Computed values

compound	space group	system	functional	phonon thermal conductivity in the a direction inside one 100 nm grain [W/(m K)]	phonon thermal conductivity in the b direction inside one 100 nm grain [W/(m K)]	lattice thermal conductivity along the c axis within a single 100 nm grain [W/(m K)]
AsO2	Pnma	300 K	r2SCAN+rVV10	1.4	3.6	1.6
NiFeTa4O12	Cmmm	at 600 K	r2SCAN+U	2.8	2.9	2.6
V5S6	P-31c	at 300 K	DFT-r2SCAN	5.2	5.2	7.3
Sr3Ca5Te8	R-3m	at 600 K	r2SCAN+rVV10	2.1	2.1	2.2
In2Te2Se	Cc	300 K	r2SCAN+rVV10	1.3	0.90	1.4
CuNi9O10	P-1	600 K	r2SCAN+U	5.2	4.8	4.7
Bi2OS2	Cmc21	at 300 K	DFT-r2SCAN	1.7	0.75	0.73
hexagonal NiSe	P63/mmc	at 600 K	DFT-r2SCAN	2.3	2.3	2.2